DFT results

Within r²SCAN+U+rVV10, InMnKBr4 [P21/m, #11] is found to have an electron effective mass of 0.97 m0.
Cd2KCsSb2 [P-3m1, #164] was studied in r²SCAN+rVV10, where its electron effective mass equals 0.06 m0.
Within DFT (r2SCAN), orthorhombic BaF2 [Pnma] is found to have an electron effective mass of 0.78 m0.
RbCsAs2P [Fmmm, #69] was studied in r²SCAN+rVV10, where its electron effective mass equals 0.64 m0.
K2Li2HfS4 [C2/m] was studied in SCAN (remark: doubtful), where its electron effective mass equals 0.53 m0.
CdSiN2 [I-42d, #122] (biaxially strained by +1.2% in the (001) plane) was studied in DFT-PBEsol, where its electron effective mass equals 0.30 m0.
C36H20N10O10Pb2 [P-1, #2] was studied in r²SCAN+rVV10, where its electron effective mass equals 4.80 m0.
FeCs2Cl4 [I4/mmm, #139] was studied in r²SCAN+U+rVV10, where its electron effective mass equals 2.80 m0.
Within DFT (r2SCAN), Zn4Li10O9 [P42/nmc, #137] (biaxially strained by +0.5% in the (001) plane) is found to have an electron effective mass of 0.52 m0.
Within SG4, Ta2Pb2O7 [C2/m, #12] is found to have an electron effective mass of 1.03 m0.
C14H18Cl2N6O6 [P-1] was studied in r²SCAN+rVV10, where its electron effective mass equals 6.60 m0.
Within r²SCAN+rVV10, C15H11BF2N2 [C2/c, #15] is found to have an electron effective mass of 3.80 m0.
Within DFT (r2SCAN), Hf4MgLa8O20 [Pm, #6] is found to have an electron effective mass of 4.20 m0.
Cd3SiO5 [P4/nmm, #129] was studied in DFT (r2SCAN), where its electron effective mass equals 0.29 m0.
Within DFT (r2SCAN), In2ScNaCl6 [R3, #146] (remark: doubtful) is found to have an electron effective mass of 3.19 m0.
ZnRuK2C6N6 [Fm-3m, #225] was studied in DFT-PBEsol, where its electron effective mass equals 0.67 m0.
Within DFT (r2SCAN), ZrLi8O6 [R-3, #148] is found to have an electron effective mass of 3.10 m0.
Cs2Ge2S5 [C2/c] was studied in r²SCAN+rVV10, where its electron effective mass equals 1.00 m0.
C11H6ClMnO4S [P-1] was studied in r²SCAN+rVV10, where its electron effective mass equals 13.00 m0.
Cu3La3As4 [I-43d, #220] was studied in DFT (r2SCAN), where its electron effective mass equals 0.40 m0.
Sr2BO3Br [P321, #150] was studied in vdW-DF3-opt2, where its electron effective mass equals 0.50 m0.
SnAlCuSe4 [I-4, #82] was studied in r²SCAN+rVV10, where its electron effective mass equals 0.20 m0.
Within r²SCAN+rVV10, UInHgCl6 [P-31c, #163] is found to have an electron effective mass of 23.00 m0.
NaInF3 [C2/m] was studied in DFT (r2SCAN), where its electron effective mass equals 0.62 m0.